formula, system, theory, remark, result
a-Ge33.33O66.67, "holes trapped by the film itself, mean across sites", hybrid DFT (HSE06), this method failed its lab check; a learned potential made the glass, effective correlation energy U (charge +1) -0.40 eV
a-N0.5714Si0.4286, "carbon-for-silicon substitution, mean across sites", hybrid DFT (HSE06), this method failed its lab check in oxides; a learned potential made the glass; only 3 of 6 sites gave a value, effective correlation energy U (charge -1) -0.41 eV